Within r2SCAN meta-GGA, Mn2Fe3Al4 in P-3m1 is found to have a unit-cell volume (Z = 1) of 117.7 Å³ and a volume per atom of 13.08 Å³. Ba2BiTaO6 (barium bismuth tantalum oxide) in P21/c was studied in vdW-DF-C09, where its unit cell volume (Z = 2) equals 312.6 Å³ and its volume per atom equals 15.63 Å³. ZnSnSb2 (zinc tin antimonide) in I-42d was studied in PET-MAD-S 1.6 (machine-learned potential), where its unit-cell volume equals 503.0 Å³, its number of atoms in the cell equals 16 and its volume per atom equals 31.44 Å³. Mn9O10 in P2 was studied in r2SCAN+U, where its volume of the unit cell equals 255.7 Å³ and its number of atoms in the cell equals 19. CoMn3Te4 (cobalt manganese telluride) in I-42m was studied in r2SCAN+rVV10, where its unit cell volume equals 473.6 Å³ and its number of atoms in the cell equals 16. Bi3Pt4SbAs4 in R3 was studied in DFT-LDA, where its unit cell volume (hexagonal axes) equals 740.2 Å³, its number of atoms in the cell equals 36 and its volume per atom equals 20.56 Å³. C4H12Cu3N20 in P-1 was studied in r2SCAN+rVV10, where its volume of the unit cell (78 atoms) equals 804.2 Å³. Within r2SCAN meta-GGA, SiGeO4 in C2221 is found to have a unit-cell volume (24 atoms) of 343.9 Å³ and a volume per atom of 14.33 Å³.